{"formula": "Rb₂PrTmS₄", "sg": "P2/m", "xc": "r²SCAN+rVV10", "effective mass of electrons [m_e]": 0.57}
{"formula": "Cs₂TeS₂", "sg": "Cmc2₁", "xc": "r²SCAN+rVV10", "effective mass of electrons [m_e]": 0.62}
{"formula": "R-Nb₂O₅", "case": "uniaxial strain ε = +1.2% along [001]", "xc": "vdW-DF3-opt1", "effective mass of electrons [m_e]": 0.66, "measured": "Nb2O5 (α): electron mass = 4 m_e (oxygen-deficient, n-type, Seebeck effect)"}
{"formula": "MnZnGa4O8", "sg": "F-43m", "case": "+1% biaxial strain in the (111) plane", "xc": "DFT (r2SCAN)", "effective mass of electrons [m_e]": 0.25}